First-principles data

At the r²SCAN level, intermetallic MnCu3Au4 in Pmma shows a volume of the conventional unit cell (Z = 2) of 239.8 Å³.

According to PBE+D3(BJ), In2TeS in P3m1 has a volume of the conventional unit cell of 244.5 Å³ and a number of formula units Z of 2.

According to MACE-MPA-0 (machine-learned potential), Cd8SeTe7 in Pmm2 has a volume of the conventional unit cell of 574.6 Å³ and a number of formula units Z of 1.

According to mBEEF, NaZnAs (sodium zinc arsenide) in P-6m2 has a volume of the conventional unit cell of 67.08 Å³ and a number of formula units Z of 1.

At the r²SCAN level, intermetallic SrRuZnGa2 in P4/mmm shows a volume of the conventional unit cell (Z = 1) of 109.8 Å³.

At the r2SCAN+rVV10 level, scandium oxyfluoride (ScOF) in P42/m shows a volume of the conventional unit cell of 148.0 Å³ and a number of formula units Z of 4.

According to PBEsol+U, Zn2GaPN4 in I-4 has a volume of the conventional unit cell of 162.5 Å³ and a number of formula units Z of 2.

At the LDA level, intermetallic Mg2ScSn in P4/mmm shows a volume of the conventional unit cell of 81.92 Å³, a number of atoms in the cell of 4 and a volume per atom of 20.48 Å³.

According to r²SCAN, intermetallic Ag3Cd in I4/mmm has a volume of the conventional unit cell of 143.4 Å³ and a number of formula units Z of 2.

At the r2SCAN+rVV10 level, Ce3TcI3 in P21/m shows a volume of the conventional unit cell of 490.6 Å³ and a number of atoms in the cell of 14.

According to r²SCAN, CrAl2 in Pnma has a volume of the conventional unit cell of 177.1 Å³, a number of atoms in the cell of 12 and a volume per atom of 14.76 Å³.

At the revTPSS level, intermetallic TiNb3 in P4/mmm shows a volume of the conventional unit cell (Z = 1) of 69.43 Å³.

According to GGA-PBEsol, B1 tin carbide has a volume of the conventional unit cell (8 atoms) of 106.8 Å³.

According to r²SCAN, intermetallic Mn4Co3Pd in P4/mmm has a volume of the conventional unit cell of 99.18 Å³ and a number of formula units Z of 1.

At the rVV10 level, CCl3F3Ge in C2/m shows a volume of the conventional unit cell of 676.4 Å³, a number of formula units Z of 4 and a volume per atom of 21.14 Å³.

According to GGA-PBEsol, Zn6SeS5 in P31m has a volume of the conventional unit cell of 236.6 Å³ and a number of formula units Z of 1.